Simulation summary

| formula | space group | theory | plasma frequency [eV] | rms Fermi velocity [×10⁵ m/s] | resistivity times mean free path [×10⁻¹⁶ Ω m²] | lowest plasma frequency [eV] | highest plasma frequency [eV] | resistivity times mean free path along best axis [×10⁻¹⁶ Ω m²] |
|---|---|---|---|---|---|---|---|---|
| orthorhombic YPd5Au2 | Pbam, no. 55 | r2SCAN meta-GGA | 3.76 | 5.62 | 21.1 | 2.93 | 4.29 | 17.3 |
| monoclinic MgAu8Ge2 | C2/m, no. 12 | r2SCAN meta-GGA | 5.13 | 7.63 | 15.2 | 4.69 | 5.62 | 13.0 |
| tetragonal Li3ScCd4 | P4/mmm, no. 123 | r2SCAN meta-GGA | 5.87 | 7.46 | 11.4 | 5.49 | 6.05 | 10.7 |
| orthorhombic La2ZnIn3 | Fmmm, no. 69 | r2SCAN meta-GGA | 3.08 | 3.99 | 23.1 | 3.00 | 3.23 | 21.5 |
| tetragonal Y2Ni4RhGe3 | P-4m2, no. 115 | r2SCAN meta-GGA | 3.95 | 3.43 | 11.4 | 2.43 | 4.52 | 8.96 |
| orthorhombic ZrTiAl | Cmcm, no. 63 | r2SCAN meta-GGA | 2.13 | 2.21 | 25.9 | 1.64 | 2.40 | 21.0 |